Computed values

| compound | symmetry | theory | remark | result |
|---|---|---|---|---|
| Hf2NO | P-3m1 | optB86b-vdW | - | cell volume V 46.72 Å³; number of atoms in the cell 4 |
| BeS2Zn | Pmn2_1 | DFT (r2SCAN) | - | unit cell volume 134.8 Å³; number of formula units Z 2; volume per atom 16.85 Å³ |
| alpha-NaO2V | - | SevenNet-l3i5+D3(BJ) (machine-learned potential) | not the ground state | cell volume V (hexagonal axes, 12 atoms) 128.0 Å³ |
| GeH2 | P4_32_12 | DFT-LDA | - | cell volume (12 atoms) 134.7 Å³; volume per atom 11.23 Å³ |
| C14H10BrN3O3S | P-1 | r2SCAN+rVV10 | - | volume of the unit cell 701.4 Å³; number of formula units Z 2 |
| CuNa2Sb2 | C2/m | r2SCAN+rVV10 | - | unit cell volume 481.2 Å³; number of formula units Z 4 |
| C3CoN3 | Fm-3m | r2SCAN+rVV10 | - | unit cell volume 931.8 Å³; number of formula units Z 8 |
| Ba2GdKTe4 | I4/mmm | r2SCAN+rVV10 | - | cell volume (16 atoms) 629.9 Å³ |
| BaAu4Se3 | Cmcm | DFT (r2SCAN) | - | unit cell volume 770.8 Å³; number of atoms in the cell 32 |
| YSc2In2N5 | C2/m | MACE-MPA-0 (machine-learned potential) | - | volume of the conventional unit cell 254.2 Å³; number of formula units Z 2 |
| AlCsO4Ti | F-43m | hybrid DFT (HSE06) | - | cell volume V 549.9 Å³; number of atoms in the cell 28 |
| Hg5S4Se | I4/mmm | r2SCAN+rVV10 | - | unit-cell volume 423.9 Å³; number of formula units Z 2 |
| NaNbO3 | R3c | DFT (PBE) | - | unit cell volume (hexagonal axes) 369.5 Å³; number of atoms in the cell 30; volume per atom 12.32 Å³ |
| La2RhSi3 | P6/mmm | DFT (r2SCAN) | - | cell volume V 260.3 Å³; number of formula units Z 2 |
| NbSiO4 | I41/amd | DFT (r2SCAN) | - | unit cell volume 256.3 Å³; number of atoms in the cell 24; volume per atom 10.68 Å³ |
| AlGaO2Sc6 | Fmmm | MACE-MPA-0 (machine-learned potential) | - | cell volume V 687.1 Å³; number of formula units Z 4 |
| F4Fe | I4_1md | hybrid DFT (HSE06) | - | unit cell volume 256.4 Å³; number of formula units Z 4; volume per atom 12.82 Å³ |
| CsMnSe2 | I-4m2 | DFT (r2SCAN) | - | unit cell volume (Z = 2) 244.7 Å³; volume per atom 30.59 Å³ |
| Al3La | R-3m | DFT (PBEsol) | - | cell volume V (hexagonal axes) 774.0 Å³; number of formula units Z 9 |
| PtRu2Y3 | P4/mmm | r2SCAN+rVV10 | - | unit-cell volume (Z = 1) 118.5 Å³; volume per atom 19.75 Å³ |
| PMCA Cu2Se4SnZn | - | MACE-MPA-0 (machine-learned potential) | - | unit-cell volume 191.3 Å³; number of formula units Z 1; volume per atom 23.91 Å³ |
| PdPb4 | Ccce | MACE-MPA-0 (machine-learned potential) | - | unit cell volume 571.7 Å³; number of formula units Z 4; volume per atom 28.58 Å³ |
| Bi6LiSe8 | R-3 | vdW-DF-cx | - | cell volume (hexagonal axes, 45 atoms) 1250 Å³; volume per atom 27.78 Å³ |
| AgC2LiMgO6 | P1 | DFT (PBEsol) | - | unit cell volume 112.8 Å³; number of atoms in the cell 11 |